Compound, Symmetry, Functional, Calculated excess of the smallest direct bandgap over the fundamental bandgap at the DD-RSH-CAM level [eV]
Al1 Cd1 S1 Sb1, R3m, DD-RSH-CAM with spin-orbit coupling, 0.00
inverse spinel MgIn2S4, Imma, DD-RSH-CAM with spin-orbit coupling, 0.00
Al1 In2 N3, Cmc2_1, DD-RSH-CAM with spin-orbit coupling, 0.00
Ca2 Ga2 S5, P-3m1, DD-RSH-CAM with spin-orbit coupling, 0.00
Be1 Cd1 S2, Pna2_1, DD-RSH-CAM with spin-orbit coupling, 0.00
O6 Te1 W1, R-3, DD-RSH-CAM with spin-orbit coupling, 0.53
As2 Ca1 Hf1 O8, C2/m, DD-RSH-CAM with spin-orbit coupling, 0.06
Mg2 S3 Zn1, Cc, DD-RSH-CAM with spin-orbit coupling, 0.00